Compound & Space group & Functional & Result \\
\hline
Y$_{2}$AgZn$_{3}$Ga$_{4}$ & P$\bar{4}$m2 & r²SCAN & hull distance 42 meV atom⁻¹; energy of cohesion 3.15 eV/atom; total DOS at the Fermi energy 0.32 per eV per atom; bare Sommerfeld coefficient 7.5 mJ/(mol K²); density 6.89 g cm⁻³ \\
CrRh$_{4}$Ir & Cmmm & r²SCAN & hull distance 0.0 meV atom⁻¹; energy of cohesion 5.53 eV/atom; total DOS at the Fermi energy 0.88 per eV per atom; bare Sommerfeld coefficient 12.42 mJ/(mol K²); density 13.31 g cm⁻³; ΔE$_{f}$ with SOC -0.134 eV/atom \\
Ce6S5Cl & C2/m & r²SCAN & hull distance 10 meV atom⁻¹; energy of cohesion 5.58 eV/atom; total DOS at the Fermi energy 0.89 per eV per atom; bare Sommerfeld coefficient 25.1 mJ/(mol K²); density 5.88 g cm⁻³ \\
Ag$_{4}$Au$_{8}$Si & Pmm2 & r²SCAN & hull distance 51 meV atom⁻¹; energy of cohesion 3.36 eV/atom; total DOS at the Fermi energy 0.27 per eV per atom; bare Sommerfeld coefficient 8.3 mJ/(mol K²); density 14.27 g cm⁻³; ΔE$_{f}$ with SOC -0.012 eV/atom \\